Simulation summary

ThOsI (P4/nmm)
functional: r2SCAN+rVV10
unit cell volume (6 atoms): 175.0 Å³
volume per atom: 29.17 Å³

Fr3KPt2BiSb3 (Pmn21)
functional: r2SCAN+rVV10
unit cell volume (20 atoms): 764.4 Å³

Ir7Zn (Fm-3m)
functional: GFN1-xTB (tight binding)
unit cell volume (32 atoms): 477.9 Å³

Ca3Zn3Al (C2/m)
functional: r2SCAN
unit cell volume: 678.4 Å³
number of atoms in the cell: 28

KCoNpN3 (P-1)
functional: r2SCAN
unit cell volume (Z = 2): 202.9 Å³
volume per atom: 16.91 Å³

NbWSe3Te (P3m1)
functional: rVV10
unit cell volume (Z = 1): 141.2 Å³

Zn6S5Se (P3m1)
functional: PW91
unit cell volume (12 atoms): 246.8 Å³

Nb3Al5 (Pmmm)
functional: MACE-MPA-0 (machine-learned potential)
unit cell volume (8 atoms): 131.2 Å³

InAl3P3As (Pmm2)
functional: GFN1-xTB (tight binding)
unit cell volume: 180.7 Å³
number of formula units Z: 1
volume per atom: 22.59 Å³

ZnO (zinc(II) oxide)
functional: MACE-MPA-0 (machine-learned potential)
unit cell volume (4 atoms): 49.66 Å³
volume per atom: 12.42 Å³

LaSe2 (lanthanum diselenide) (P4/nmm)
functional: vdW-DF-cx
unit cell volume: 150.1 Å³
number of formula units Z: 2

NaLaCdCl6 (P-31c)
functional: r2SCAN+rVV10
unit cell volume (18 atoms): 495.2 Å³

CaNiAgGe (P4/nmm)
functional: r2SCAN
unit cell volume (Z = 2): 157.8 Å³

CsKSb (R-3m)
functional: r2SCAN+rVV10
unit cell volume (hexagonal axes, 18 atoms): 797.2 Å³
volume per atom: 44.29 Å³

Tl3TaSe4 (thallium tantalum selenide) (I-43m)
functional: HSE06
unit cell volume (Z = 2): 517.0 Å³

BaSn2O3 (Pnna)
functional: r2SCAN
unit cell volume: 502.6 Å³
number of atoms in the cell: 24
volume per atom: 20.94 Å³

CaZn3Se4 (Pm)
functional: vdW-DF2
unit cell volume: 227.5 Å³
number of formula units Z: 1

KAgSe (I41/amd)
functional: PBE
unit cell volume (Z = 8): 985.9 Å³

RuAl (ruthenium aluminide) (I41/amd)
functional: r2SCAN
unit cell volume: 109.9 Å³
number of formula units Z: 4
volume per atom: 13.74 Å³

ordered Pd2Al0.5Ga0.5S3 (P1)
functional: r2SCAN
unit cell volume (12 atoms): 230.6 Å³
volume per atom: 19.22 Å³

AuIrF6 (P-1)
functional: r2SCAN
unit cell volume (Z = 1): 113.8 Å³
volume per atom: 14.23 Å³

CuGaTeSe (Cc)
functional: r2SCAN
unit cell volume: 391.8 Å³
number of formula units Z: 4

FrPuSbO6 (Imma)
functional: r2SCAN+U
unit cell volume: 613.4 Å³
number of atoms in the cell: 36

Pb2SnCl6 (P21/c)
functional: r2SCAN+rVV10
unit cell volume: 932.0 Å³
number of formula units Z: 4

PdPtCuGa (P4/nmm)
functional: r2SCAN
unit cell volume: 110.8 Å³
number of formula units Z: 2
volume per atom: 13.85 Å³

SbBiSe2Te (R3m)
functional: LDA
unit cell volume (hexagonal axes): 416.5 Å³
number of atoms in the cell: 15

elpasolite cesium sodium bismuth chloride
functional: r2SCAN0
unit cell volume: 1281 Å³
number of formula units Z: 4

MgZn2S2Se (P3m1)
functional: PET-OMAD-S (machine-learned potential)
unit cell volume (6 atoms): 127.7 Å³
volume per atom: 21.29 Å³

YNbN2O (Pmc21)
functional: MACE-MPA-0 (machine-learned potential)
unit cell volume: 134.8 Å³
number of atoms in the cell: 10
volume per atom: 13.48 Å³

ordered MgSn0.5Si0.5As2 (I-4)
functional: HSE12
unit cell volume (16 atoms): 403.1 Å³

AgNa2Cl3 (P-3m1)
functional: HSE06
unit cell volume: 134.1 Å³
number of atoms in the cell: 6
volume per atom: 22.35 Å³

Lu6P3TeSe2 (C2/m)
functional: PET-MAD-S 1.6 (machine-learned potential)
unit cell volume: 535.4 Å³
number of formula units Z: 2